DFT (PBEsol) run on BaIn2 (Imma) finished: cell volume V = 373.9 Å³, number of formula units Z = 4
DFT (PBE) run on iron trisulfide (FeS3) (Im-3) finished: cell volume V (Z = 8) = 496.6 Å³, volume per atom = 15.52 Å³